{"formula": "monoclinic Al4AsPBi2", "sg": "Pm, #6", "xc": "PET-MAD-S 1.6 (machine-learned potential)", "unit cell volume [Å³]": 213.4, "number of atoms in the cell": 8}
{"formula": "tetragonal AuMnSb (gold manganese antimonide)", "sg": "P4/nmm, #129", "xc": "GGA-PBEsol", "remark": "not the ground state", "unit cell volume [Å³]": 121.6, "number of atoms in the cell": 6}
{"formula": "orthorhombic C10H10Cl4N6Zn", "sg": "Cmc21, #36", "xc": "r2SCAN+rVV10", "unit cell volume (124 atoms) [Å³]": 1580}
{"formula": "trigonal GaAl5As5Sb", "sg": "P3m1, #156", "xc": "PET-OMat-S (machine-learned potential)", "unit cell volume [Å³]": 295.6, "number of atoms in the cell": 12, "volume per atom [Å³]": 24.63}
{"formula": "monoclinic Ba3SrAg4S6 (barium strontium silver sulfide)", "sg": "Cm, #8", "xc": "OFR2", "unit cell volume [Å³]": 679.8, "number of atoms in the cell": 28}
{"formula": "rhombohedral InGaO3 (indium gallium oxide)", "sg": "R-3, #148", "xc": "GGA-PBE", "unit cell volume (hexagonal axes, Z = 6) [Å³]": 348.7}
{"formula": "cubic Pd2AuHg intermetallic", "sg": "Fm-3m, #225", "xc": "r²SCAN", "unit cell volume (Z = 4) [Å³]": 269.8}
{"formula": "rhombohedral Sr3Os2O9 (strontium osmium oxide)", "sg": "R-3m, #166", "xc": "r²SCAN", "unit cell volume (hexagonal axes, 42 atoms) [Å³]": 527.9}
{"formula": "trigonal InGaSbCl", "sg": "P3m1, #156", "xc": "vdW-DF-C09", "unit cell volume (Z = 2) [Å³]": 221.2, "volume per atom [Å³]": 27.65}
{"formula": "monoclinic BaNbP2O8", "sg": "C2/m, #12", "xc": "TM", "unit cell volume (Z = 2) [Å³]": 341.3}
{"formula": "tetragonal GaInNSb", "sg": "P4/mmm, #123", "xc": "GGA-PBEsol", "unit cell volume (Z = 1) [Å³]": 72.87}
{"formula": "orthorhombic Au2CdGeS4", "sg": "Pmn21, #31", "xc": "PET-OMat-S (machine-learned potential)", "unit cell volume [Å³]": 402.1, "number of atoms in the cell": 16}
{"formula": "NiLi2CuO4", "sg": "P2/m", "xc": "r²SCAN", "unit cell volume [Å³]": 68.40, "number of formula units Z": 1}
{"formula": "hexagonal diplatinum silicide", "xc": "GGA-PBEsol", "unit cell volume (9 atoms) [Å³]": 129.3, "volume per atom [Å³]": 14.37}
{"formula": "TiYSc2O6", "sg": "R32", "xc": "SevenNet-l3i5+D3(BJ) (machine-learned potential)", "unit cell volume (hexagonal axes) [Å³]": 363.7, "number of formula units Z": 3}
{"formula": "tetragonal CsKH2 (cesium potassium hydride)", "sg": "I41/amd, #141", "xc": "r2SCAN+rVV10", "unit cell volume [Å³]": 432.0, "number of formula units Z": 4}
{"formula": "monoclinic In2GaN3 (indium gallium nitride)", "sg": "Cm, #8", "xc": "GGA-PBE", "unit cell volume (24 atoms) [Å³]": 348.4}
{"formula": "osbornite (titanium nitride)", "xc": "rSCAN", "unit cell volume [Å³]": 75.87, "number of atoms in the cell": 8, "volume per atom [Å³]": 9.484}
{"formula": "monoclinic CdAu2Al intermetallic", "sg": "Cm, #8", "xc": "GGA-PBEsol", "unit cell volume (Z = 2) [Å³]": 139.5}
{"formula": "LiLaCdSb2", "sg": "Pmmm", "xc": "r²SCAN", "unit cell volume [Å³]": 131.7, "number of formula units Z": 1}
{"formula": "hexagonal gadolinium oxide", "xc": "GGA-PBEsol", "unit cell volume (Z = 1) [Å³]": 69.38}
{"formula": "TiGaBr6", "sg": "R-3", "xc": "optB88-vdW", "unit cell volume (hexagonal axes, 24 atoms) [Å³]": 653.1}
{"formula": "monoclinic LaInF6 (lanthanum indium fluoride)", "sg": "C2, #5", "xc": "r²SCAN", "unit cell volume [Å³]": 619.7, "number of atoms in the cell": 48}
{"formula": "tetragonal Fe2MnB2 (iron manganese boride)", "sg": "P4/mbm, #127", "xc": "LDA", "unit cell volume (10 atoms) [Å³]": 80.74}